{"compound": "cubic ZrCaO3", "method": "r²SCAN", "conventional cell volume [Å³]": 69.66, "number of atoms in the cell": 5, "volume per atom [Å³]": 13.93}
{"compound": "BeTi3", "space_group": "Immm, no. 71", "method": "GGA-PBE", "unit cell volume (8 atoms) [Å³]": 120.8}
{"compound": "HfZrTiGeO8", "space_group": "I-4", "method": "DFT-LDA", "unit cell volume (24 atoms) [Å³]": 245.0}
{"compound": "EuCsI3", "space_group": "Pnma, no. 62", "method": "r2SCAN+rVV10", "unit cell volume [Å³]": 947.4, "number of formula units Z": 4}
{"compound": "CuGdO3", "space_group": "R-3c, no. 167", "method": "r²SCAN", "cell volume V (hexagonal axes, Z = 6) [Å³]": 325.2}
{"compound": "Ni2Nd3Ge2", "space_group": "Pbcm, no. 57", "method": "r²SCAN", "unit cell volume (28 atoms) [Å³]": 589.4}
{"compound": "Au2BiScSe4", "space_group": "Amm2", "method": "WC", "cell volume V (16 atoms) [Å³]": 430.6}
{"compound": "FeVAs2", "space_group": "P-3m1", "method": "PET-OMat-S (machine-learned potential)", "unit cell volume (4 atoms) [Å³]": 59.73}
{"compound": "AmS2", "space_group": "P21/m, no. 11", "method": "MS1", "remark": "not the ground state", "unit cell volume (6 atoms) [Å³]": 120.7, "volume per atom [Å³]": 20.12}
{"compound": "HfNiTe4", "space_group": "P21/m, no. 11", "method": "r2SCAN+rVV10", "conventional cell volume [Å³]": 316.6, "number of formula units Z": 2, "volume per atom [Å³]": 26.38}
{"compound": "Al3N2P", "space_group": "P3m1", "method": "GGA-PBEsol", "cell volume [Å³]": 158.7, "number of formula units Z": 2}
{"compound": "Cu3RbBr2Cl2", "space_group": "C2, no. 5", "method": "r2SCAN+rVV10", "cell volume V (Z = 2) [Å³]": 408.3}
{"compound": "Zr2LaNaO6", "space_group": "R3, no. 146", "method": "GGA-PBEsol", "cell volume V (hexagonal axes, 30 atoms) [Å³]": 403.5}
{"compound": "Sc4La", "space_group": "I4/mmm, no. 139", "method": "r²SCAN", "unit cell volume (Z = 2) [Å³]": 272.9}
{"compound": "Ga2AgPd", "space_group": "P4/mmm, no. 123", "method": "HSE", "unit cell volume (4 atoms) [Å³]": 63.34}
{"compound": "Sc2AsPSe8", "space_group": "C2, no. 5", "method": "DFT-LDA", "unit-cell volume [Å³]": 566.1, "number of atoms in the cell": 24}
{"compound": "TaVS5", "space_group": "I4mm", "method": "GGA-PBE", "unit-cell volume [Å³]": 445.1, "number of atoms in the cell": 14}
{"compound": "FeCo2Zn", "space_group": "Fm-3m", "method": "BEEF-vdW", "unit cell volume (Z = 4) [Å³]": 187.8}
{"compound": "NbW", "space_group": "Pm-3m", "method": "GGA-PBEsol", "conventional cell volume [Å³]": 32.92, "number of atoms in the cell": 2}
{"compound": "rock-salt NbC", "space_group": "Fm-3m", "method": "optB88-vdW", "unit cell volume [Å³]": 91.59, "number of atoms in the cell": 8}
{"compound": "CaCl2-type PtO2", "method": "r²SCAN", "conventional cell volume (Z = 2) [Å³]": 64.26}
{"compound": "PtK2Br6", "space_group": "C2/m, no. 12", "method": "r2SCAN+rVV10", "conventional cell volume (18 atoms) [Å³]": 532.6}
{"compound": "SnRb4O4", "space_group": "P212121, no. 19", "method": "r²SCAN", "unit cell volume [Å³]": 824.8, "number of atoms in the cell": 36}
{"compound": "ZnCdMgS3", "space_group": "Imm2, no. 44", "method": "HSE", "cell volume V (12 atoms) [Å³]": 271.3}